DFT results

Calculations on selenium occupying Ge or Si lattice sites at the interface of Si<sub>0.75</sub>Ge<sub>0.25</sub> on (110)-oriented silicon (1.19 × 10¹⁴ atoms per square centimeter) with hybrid DFT (HSE06) (remark: the alloy is an ordered stand-in) yield an energy difference ΔE for Si-site substitution in bulk-like Si, measured from the main interface site of 0.06 eV, an energy with respect to the main interfacial site when replacing germanium in the first atomic layer of Si<sub>0.75</sub>Ge<sub>0.25</sub> of 0.00 eV, a substitutional impurity energy on the germanium site in the second atomic plane of Si<sub>0.75</sub>Ge<sub>0.25</sub>, referenced to the principal interface site of 0.00 eV and a substitutional impurity energy on the germanium site in the bulk region of Si<sub>0.75</sub>Ge<sub>0.25</sub>, referenced to the principal interface site of -0.02 eV. Calculations on N<sub>7</sub>NaP<sub>4</sub> (space group #31) with DFT (r2SCAN) yield a m<sub>e</sub>* along c of 0.54 m₀, an electron effective mass along the b axis of 4.6 m₀ and an electron effective mass along the a axis of 5.4 m₀. Calculations on H<sub>4</sub>HgP<sub>2</sub> (space group #9) with DFT (r2SCAN) yield a conduction-band density-of-states effective mass of 1.6 m₀, an effective conduction band density of states (300 K) of 5.1e+19 per cm³, an energy distance from the lowest conduction band to the next of 0.23 eV, a hole effective mass m<sub>h</sub>* of 0.90 m₀, a valence band DOS mass of 3.4 m₀ and a valence band effective density of states N<sub>v</sub> at 300 K of 1.6e+20 per cm³. Calculations on Au<sub>4</sub>Br<sub>8</sub>Li<sub>3</sub>Na (space group #166) (ε<sub>biax</sub> = +2.4% in the (0001) plane) with hybrid DFT (HSE06) yield a lattice strain Δd/d<sub>0</sub> of the (0001) planes of -0.781 %. With DFT-PBEsol, we obtain for MoRh<sub>6</sub>Ta (space group #187) a bulk elastic modulus of 300 GPa. Calculations on the Er<sub>5</sub>NiPb<sub>3</sub> (10-10) surface (space group #193) (terminated by Pb over Er) with DFT (r2SCAN) yield a WF of 4.14 eV. Calculations on AgBS<sub>2</sub> (space group #161) (300 K) with DFT (r2SCAN) yield a frequency ω at which the normalized cumulative κ<sub>L</sub> of 100 nm grains reaches 90% of 103 cm⁻¹. With DFT (r2SCAN), we obtain for Al<sub>7</sub>Ca (space group #225) an Al 3p PDOS per atom integrated over occupied states of 2.1 and a centroid of the occupied Al 3p PDOS (E<sub>F</sub> = 0) of -3.71 eV. With r²SCAN+rVV10, we obtain for CrSeTe (space group #11) a mean atoms-in-molecules (AIM) charge on Cr of 1.08 e, a mean atoms-in-molecules (AIM) charge on Te of -0.37 e and a mean atoms-in-molecules (AIM) charge on Se of -0.70 e. With hybrid DFT (HSE06), we obtain for a tellurium-on-phosphorus substitution next to a tellurium-on-phosphorus substitution in zinc-blende gallium monophosphide an E<sub>b</sub> for Fermi energy at the valence band edge (positive = bound) of -0.35 eV and an E<sub>b</sub> for Fermi energy at mid-gap (positive = bound) of -0.35 eV. Calculations on a scandium-on-cerium substitution next to a vacancy on the oxygen sublattice in ceria (cerium(IV) oxide) with DFT (r2SCAN) yield an E<sub>b</sub> for Sc<sub>Ce</sub><sup>×</sup> + V<sub>O</sub><sup>••</sup> -> (Sc<sub>Ce</sub>–V<sub>O</sub>)<sup>••</sup> (positive = bound) of 0.68 eV and an E<sub>b</sub> for Sc<sub>Ce</sub>′ + V<sub>O</sub><sup>••</sup> -> (Sc<sub>Ce</sub>–V<sub>O</sub>)<sup>•</sup> (positive = bound) of 0.85 eV. Calculations on AgZnF4 (space group P21/c) with DFT (r2SCAN) yield a K/G of 3.66, a longitudinal speed of sound of 4.69 km s⁻¹, a transverse sound velocity of 2.10 km s⁻¹, a mean sound velocity v<sub>m</sub> of 2.37 km s⁻¹, a Debye temperature of 301 K and a κ<sub>L</sub>,min of 0.90 W/(m K).